AgCuBr2 [Cm, no. 8]; r²SCAN+rVV10; basal spacing of the crystal 6.87 Å; minimum interatomic separation between neighbouring layers 3.74 Å